DFT results

r2SCAN meta-GGA predicts that CoIrPd [Pmmn] has an orbital-resolved DOS at E_F for Co 3d (eV⁻¹ per Co atom) of 1.02, an orbital-resolved DOS at E_F for Ir 5d (eV⁻¹ per Ir atom) of 0.97 and an orbital-resolved DOS at E_F for Pd 4d (eV⁻¹ per Pd atom) of 0.53.

r2SCAN meta-GGA predicts that Ta4AlB [P4/mcc] has an orbital-resolved DOS at E_F for Ta 5d (eV⁻¹ per Ta atom) of 0.57, an orbital-resolved DOS at E_F for Al 3p (eV⁻¹ per Al atom) of 0.12 and an orbital-resolved DOS at E_F for B 2p (eV⁻¹ per B atom) of 0.097.

r2SCAN meta-GGA predicts that VNi9Ge2 [P4/mmm] has an orbital-resolved DOS at E_F for V 3d (eV⁻¹ per V atom) of 1.02, an orbital-resolved DOS at E_F for Ni 3d (eV⁻¹ per Ni atom) of 0.36, an orbital-resolved DOS at E_F for Ge 4s (eV⁻¹ per Ge atom) of 0.005 and an orbital-resolved DOS at E_F for Ge 4p (eV⁻¹ per Ge atom) of 0.27.

r2SCAN meta-GGA predicts that Zr3NbPd12 [P4/mmm] has an orbital-resolved DOS at E_F for Zr 4d (eV⁻¹ per Zr atom) of 0.39, an orbital-resolved DOS at E_F for Nb 4d (eV⁻¹ per Nb atom) of 2.79 and an orbital-resolved DOS at E_F for Pd 4d (eV⁻¹ per Pd atom) of 0.12.

r2SCAN meta-GGA gives Y2CoGe6 [Amm2] an orbital-resolved DOS at E_F for Y 4d (eV⁻¹ per Y atom) of 0.53, an orbital-resolved DOS at E_F for Co 3d (eV⁻¹ per Co atom) of 0.99, an orbital-resolved DOS at E_F for Ge 4s (eV⁻¹ per Ge atom) of 0.018 and an orbital-resolved DOS at E_F for Ge 4p (eV⁻¹ per Ge atom) of 0.26.

r2SCAN meta-GGA gives RhIrCu [P63mc] an orbital-resolved DOS at E_F for Rh 4d (eV⁻¹ per Rh atom) of 1.10, an orbital-resolved DOS at E_F for Ir 5d (eV⁻¹ per Ir atom) of 0.91 and an orbital-resolved DOS at E_F for Cu 3d (eV⁻¹ per Cu atom) of 0.24.

r2SCAN meta-GGA gives Sr2RuIrIn4 [Amm2] an orbital-resolved DOS at E_F for Sr 4d (eV⁻¹ per Sr atom) of 0.31, an orbital-resolved DOS at E_F for Ru 4d (eV⁻¹ per Ru atom) of 1.17, an orbital-resolved DOS at E_F for Ir 5d (eV⁻¹ per Ir atom) of 0.51, an orbital-resolved DOS at E_F for In 5s (eV⁻¹ per In atom) of 0.051 and an orbital-resolved DOS at E_F for In 5p (eV⁻¹ per In atom) of 0.42.

r2SCAN+rVV10 gives SrLa4Se5 [C2/m] an orbital-resolved DOS at E_F for Sr 4d (eV⁻¹ per Sr atom) of 0.30, an orbital-resolved DOS at E_F for La 5d (eV⁻¹ per La atom) of 0.84, an orbital-resolved DOS at E_F for La 4f (eV⁻¹ per La atom) of 0.20 and an orbital-resolved DOS at E_F for Se 4p (eV⁻¹ per Se atom) of 0.056.

r2SCAN meta-GGA predicts that PtSnGe [F-43m] has an orbital-resolved DOS at E_F for Pt 5d (eV⁻¹ per Pt atom) of 0.23, an orbital-resolved DOS at E_F for Sn 5s (eV⁻¹ per Sn atom) of 0.12, an orbital-resolved DOS at E_F for Sn 5p (eV⁻¹ per Sn atom) of 0.23, an orbital-resolved DOS at E_F for Ge 4s (eV⁻¹ per Ge atom) of 0.094 and an orbital-resolved DOS at E_F for Ge 4p (eV⁻¹ per Ge atom) of 0.26.

r2SCAN meta-GGA gives Y3Ag2Al9 [Immm] an orbital-resolved DOS at E_F for Y 4d (eV⁻¹ per Y atom) of 0.60, an orbital-resolved DOS at E_F for Ag 4d (eV⁻¹ per Ag atom) of 0.059 and an orbital-resolved DOS at E_F for Al 3p (eV⁻¹ per Al atom) of 0.16.

r2SCAN meta-GGA gives Sr2GaAl2 [C2/m] an orbital-resolved DOS at E_F for Sr 4d (eV⁻¹ per Sr atom) of 0.46, an orbital-resolved DOS at E_F for Ga 4s (eV⁻¹ per Ga atom) of 0.006, an orbital-resolved DOS at E_F for Ga 4p (eV⁻¹ per Ga atom) of 0.39 and an orbital-resolved DOS at E_F for Al 3p (eV⁻¹ per Al atom) of 0.48.

r2SCAN+rVV10 gives Sr2Pd2Bi [Immm] an orbital-resolved DOS at E_F for Sr 4d (eV⁻¹ per Sr atom) of 0.25, an orbital-resolved DOS at E_F for Pd 4d (eV⁻¹ per Pd atom) of 0.34, an orbital-resolved DOS at E_F for Bi 6s (eV⁻¹ per Bi atom) of 0.030 and an orbital-resolved DOS at E_F for Bi 6p (eV⁻¹ per Bi atom) of 0.59.

r2SCAN meta-GGA predicts that Zr4InC2P [P-6m2] has an orbital-resolved DOS at E_F for Zr 4d (eV⁻¹ per Zr atom) of 0.61, an orbital-resolved DOS at E_F for In 5s (eV⁻¹ per In atom) of 0.030, an orbital-resolved DOS at E_F for In 5p (eV⁻¹ per In atom) of 0.19, an orbital-resolved DOS at E_F for C 2p (eV⁻¹ per C atom) of 0.070 and an orbital-resolved DOS at E_F for P 3p (eV⁻¹ per P atom) of 0.15.

r2SCAN meta-GGA predicts that Hf4C2Te [R-3m] has an orbital-resolved DOS at E_F for Hf 5d (eV⁻¹ per Hf atom) of 0.63, an orbital-resolved DOS at E_F for C 2p (eV⁻¹ per C atom) of 0.14, an orbital-resolved DOS at E_F for Te 5s (eV⁻¹ per Te atom) of 0.014 and an orbital-resolved DOS at E_F for Te 5p (eV⁻¹ per Te atom) of 0.19.

r2SCAN meta-GGA gives Y2AuAl2 [C2/m] an orbital-resolved DOS at E_F for Y 4d (eV⁻¹ per Y atom) of 0.76, an orbital-resolved DOS at E_F for Au 5d (eV⁻¹ per Au atom) of 0.084 and an orbital-resolved DOS at E_F for Al 3p (eV⁻¹ per Al atom) of 0.34.

r2SCAN meta-GGA predicts that SrCaZn2Sn2 [P-3m1] has an orbital-resolved DOS at E_F for Sr 4d (eV⁻¹ per Sr atom) of 0.11, an orbital-resolved DOS at E_F for Ca 3d (eV⁻¹ per Ca atom) of 0.19, an orbital-resolved DOS at E_F for Zn 3d (eV⁻¹ per Zn atom) of 0.002, an orbital-resolved DOS at E_F for Sn 5s (eV⁻¹ per Sn atom) of 0.003 and an orbital-resolved DOS at E_F for Sn 5p (eV⁻¹ per Sn atom) of 0.059.

r2SCAN meta-GGA gives Ca2MgSi2 [P4/mbm] an orbital-resolved DOS at E_F for Ca 3d (eV⁻¹ per Ca atom) of 0.46 and an orbital-resolved DOS at E_F for Si 3p (eV⁻¹ per Si atom) of 0.55.

r2SCAN meta-GGA gives Ti6RhSn2 [P-62m] an orbital-resolved DOS at E_F for Ti 3d (eV⁻¹ per Ti atom) of 1.09, an orbital-resolved DOS at E_F for Rh 4d (eV⁻¹ per Rh atom) of 0.24, an orbital-resolved DOS at E_F for Sn 5s (eV⁻¹ per Sn atom) of 0.008 and an orbital-resolved DOS at E_F for Sn 5p (eV⁻¹ per Sn atom) of 0.12.

r2SCAN meta-GGA predicts that MgMn3C [P4mm] has an orbital-resolved DOS at E_F for Mn 3d (eV⁻¹ per Mn atom) of 0.46 and an orbital-resolved DOS at E_F for C 2p (eV⁻¹ per C atom) of 0.056.

r2SCAN meta-GGA predicts that Zr3Ni7As4 [C2/m] has an orbital-resolved DOS at E_F for Zr 4d (eV⁻¹ per Zr atom) of 0.59, an orbital-resolved DOS at E_F for Ni 3d (eV⁻¹ per Ni atom) of 0.59, an orbital-resolved DOS at E_F for As 4s (eV⁻¹ per As atom) of 0.025 and an orbital-resolved DOS at E_F for As 4p (eV⁻¹ per As atom) of 0.18.

r2SCAN meta-GGA predicts that Hf2Co2Pd [P4/mbm] has an orbital-resolved DOS at E_F for Hf 5d (eV⁻¹ per Hf atom) of 0.64, an orbital-resolved DOS at E_F for Co 3d (eV⁻¹ per Co atom) of 0.39 and an orbital-resolved DOS at E_F for Pd 4d (eV⁻¹ per Pd atom) of 0.14.

r2SCAN meta-GGA gives Sc4GaN3 [P63/mmc] an orbital-resolved DOS at E_F for Sc 3d (eV⁻¹ per Sc atom) of 0.34, an orbital-resolved DOS at E_F for Ga 4s (eV⁻¹ per Ga atom) of 0.037, an orbital-resolved DOS at E_F for Ga 4p (eV⁻¹ per Ga atom) of 0.30 and an orbital-resolved DOS at E_F for N 2p (eV⁻¹ per N atom) of 0.020.

r2SCAN meta-GGA predicts that PaCu4Al2 [I4/mmm] has an orbital-resolved DOS at E_F for Pa 6d (eV⁻¹ per Pa atom) of 0.38, an orbital-resolved DOS at E_F for Pa 5f (eV⁻¹ per Pa atom) of 2.11, an orbital-resolved DOS at E_F for Cu 3d (eV⁻¹ per Cu atom) of 0.066 and an orbital-resolved DOS at E_F for Al 3p (eV⁻¹ per Al atom) of 0.16.

r2SCAN meta-GGA predicts that CrMnFeSb [F-43m] has an orbital-resolved DOS at E_F for Cr 3d (eV⁻¹ per Cr atom) of 0.36, an orbital-resolved DOS at E_F for Mn 3d (eV⁻¹ per Mn atom) of 0.034, an orbital-resolved DOS at E_F for Fe 3d (eV⁻¹ per Fe atom) of 0.54, an orbital-resolved DOS at E_F for Sb 5s (eV⁻¹ per Sb atom) of 0.018 and an orbital-resolved DOS at E_F for Sb 5p (eV⁻¹ per Sb atom) of 0.078.

r2SCAN meta-GGA predicts that La4Rh2Pd5 [P2/m] has an orbital-resolved DOS at E_F for La 5d (eV⁻¹ per La atom) of 0.36, an orbital-resolved DOS at E_F for La 4f (eV⁻¹ per La atom) of 0.035, an orbital-resolved DOS at E_F for Rh 4d (eV⁻¹ per Rh atom) of 0.27 and an orbital-resolved DOS at E_F for Pd 4d (eV⁻¹ per Pd atom) of 0.10.

r2SCAN meta-GGA predicts that NiCu2Au8 [C2/m] has an orbital-resolved DOS at E_F for Ni 3d (eV⁻¹ per Ni atom) of 1.31, an orbital-resolved DOS at E_F for Cu 3d (eV⁻¹ per Cu atom) of 0.098 and an orbital-resolved DOS at E_F for Au 5d (eV⁻¹ per Au atom) of 0.089.

r2SCAN meta-GGA predicts that ZrZn11Al [C2/m] has an orbital-resolved DOS at E_F for Zr 4d (eV⁻¹ per Zr atom) of 1.17, an orbital-resolved DOS at E_F for Zn 3d (eV⁻¹ per Zn atom) of 0.007 and an orbital-resolved DOS at E_F for Al 3p (eV⁻¹ per Al atom) of 0.20.

r2SCAN meta-GGA gives V6WRu5 [Cmmm] an orbital-resolved DOS at E_F for V 3d (eV⁻¹ per V atom) of 1.24, an orbital-resolved DOS at E_F for W 5d (eV⁻¹ per W atom) of 0.19 and an orbital-resolved DOS at E_F for Ru 4d (eV⁻¹ per Ru atom) of 0.51.

r2SCAN+rVV10 predicts that HfTeSe [P21/m] has an orbital-resolved DOS at E_F for Hf 5d (eV⁻¹ per Hf atom) of 0.034, an orbital-resolved DOS at E_F for Te 5s (eV⁻¹ per Te atom) of 0.00, an orbital-resolved DOS at E_F for Te 5p (eV⁻¹ per Te atom) of 0.007 and an orbital-resolved DOS at E_F for Se 4p (eV⁻¹ per Se atom) of 0.005.

r2SCAN+U predicts that Ac2AgNiO6 [P21/c] has an orbital-resolved DOS at E_F for Ag 4d (eV⁻¹ per Ag atom) of 0.36, an orbital-resolved DOS at E_F for Ni 3d (eV⁻¹ per Ni atom) of 0.14, an orbital-resolved DOS at E_F for Ac 6d (eV⁻¹ per Ac atom) of 0.008, an orbital-resolved DOS at E_F for Ac 5f (eV⁻¹ per Ac atom) of 0.005 and an orbital-resolved DOS at E_F for O 2p (eV⁻¹ per O atom) of 0.14.

r2SCAN+rVV10 gives Ba6IrO2 [C2/c] an orbital-resolved DOS at E_F for Ba 5d (eV⁻¹ per Ba atom) of 0.45, an orbital-resolved DOS at E_F for Ir 5d (eV⁻¹ per Ir atom) of 0.073 and an orbital-resolved DOS at E_F for O 2p (eV⁻¹ per O atom) of 0.031.

r2SCAN meta-GGA gives YPtZn [Pnma] an orbital-resolved DOS at E_F for Y 4d (eV⁻¹ per Y atom) of 0.73, an orbital-resolved DOS at E_F for Pt 5d (eV⁻¹ per Pt atom) of 0.15 and an orbital-resolved DOS at E_F for Zn 3d (eV⁻¹ per Zn atom) of 0.008.